- In3AlP3As in Pmmm: GGA-PBE conventional cell volume 166.4 Å³, number of atoms in the cell 8, volume per atom 20.80 Å³
- Nb$_2$TiZr$_2$N$_5$ in R3m: MACE-MPA-0 (machine-learned potential) cell volume (hexagonal axes) 335.8 Å³, number of atoms in the cell 30
- NiRhCo$_8$ in P4/m: HSE03 unit cell volume (Z = 1) 118.2 Å³, volume per atom 11.82 Å³
- Ag$_3$MnSc$_3$S$_8$ in R-3m: r²SCAN cell volume V (hexagonal axes, 45 atoms) 906.7 Å³, volume per atom 20.15 Å³
- KMgAuSe$_2$ in P2/c: r2SCAN+D3(BJ) unit cell volume 267.2 Å³, number of formula units Z 2
- CuTi$_2$O$_5$ in C2/c: r2SCAN+U unit cell volume (32 atoms) 339.8 Å³
- LaRhAl$_2$ in Cmcm: r²SCAN cell volume V (16 atoms) 330.9 Å³
- ThTe$_2$I$_2$ in C2/m: PET-MAD-S 1.6+D3(BJ) (machine-learned potential) volume of the unit cell (Z = 4) 826.8 Å³
- L10 PdPt: PET-MAD-S 1.6 (machine-learned potential) unit cell volume (Z = 1) 30.27 Å³, volume per atom 15.13 Å³
- Rb$_2$PtP$_2$ in Cmcm: GGA-PBEsol unit cell volume 563.0 Å³, number of formula units Z 4, volume per atom 28.15 Å³
- BaHgAsH in P4/nmm: optB88-vdW cell volume V 181.7 Å³, number of atoms in the cell 8
- Tl$_2$CrCl$_4$ in I4/mmm: r²SCAN conventional cell volume 389.3 Å³, number of atoms in the cell 14
- Ti$_2$PdPtSi$_4$ in Pm: GGA-PBEsol unit-cell volume (8 atoms) 121.2 Å³, volume per atom 15.16 Å³
- ringwoodite (Mg$_2$SiO$_4$): r²SCAN unit-cell volume 521.9 Å³, number of atoms in the cell 56
- Sr$_2$Ca$_4$SnGeO$_2$ in Cmmm: SevenNet-0 (machine-learned potential) cell volume 475.2 Å³, number of atoms in the cell 20, volume per atom 23.76 Å³
- Ga$_3$Sn in Pm-3m: HSE cell volume (Z = 1) 85.23 Å³
- face-centered cubic Cu: rSCAN cell volume 46.01 Å³, number of atoms in the cell 4
- La2Pd2Pt4Ga in C2: GGA-PBEsol volume of the unit cell 334.4 Å³, number of formula units Z 2
- PbCl2-type SnCl$_2$: r²SCAN volume of the unit cell 334.4 Å³, number of atoms in the cell 12
- MoSbF$_6$ in R-3: HSE (remark: doubtful: it relaxed to a cell whose proportions differ from the given one's by over 8%) volume of the conventional unit cell (hexagonal axes, Z = 3) 433.4 Å³
- YAlN2 in P4/mmm: PET-OMat-S (machine-learned potential) unit-cell volume 48.87 Å³, number of formula units Z 1
- rhombohedral Cr2Se3 in R-3: GGA-PBE unit cell volume (hexagonal axes, 30 atoms) 592.2 Å³
- BaLiBi in P6$_3$/mmc: MACE-MPA-0 (machine-learned potential) cell volume V 200.4 Å³, number of formula units Z 2, volume per atom 33.40 Å³
- RaRh$_2$P$_4$ in I4/mmm: r²SCAN unit cell volume (Z = 2) 271.2 Å³
- CsSiN$_2$H in C2/c: r2SCAN+rVV10 unit cell volume (40 atoms) 607.6 Å³
- In$_2$Ga$_2$N$_3$Sb in Pm: GGA-PBEsol unit cell volume (8 atoms) 131.4 Å³, volume per atom 16.42 Å³
- La$_3$Au$_2$In$_3$ in P-62m: r²SCAN volume of the conventional unit cell 222.0 Å³, number of atoms in the cell 8
- V$_5$ReSi$_2$ in P4$_2$/nnm: r²SCAN unit cell volume 205.9 Å³, number of atoms in the cell 16
- BaRuO$_4$ in I4$_1$/a: r2SCAN+rVV10 cell volume V (24 atoms) 393.1 Å³
- Tl2ZrBr6 in C2/m: optB88-vdW volume of the unit cell 588.4 Å³, number of formula units Z 2
- Bi$_2$Th$_3$O$_7$Te$_2$ in P-3m1: r2SCAN+rVV10 unit cell volume (28 atoms) 529.8 Å³
- LiPr$_2$Ni$_2$ in Cmmm: r²SCAN volume of the conventional unit cell (10 atoms) 230.7 Å³